At the r²SCAN+rVV10 with HSE06 band edges level, aluminum-site silicon in tetragonal AlIn2As3 (I-4m2, #119) (at the defect's most favorable μ limit) shows a formation energy with Fermi level at valence band top (charge +1) of -0.21 eV and a formation energy with Fermi level at valence band top (charge 0) of 0.90 eV.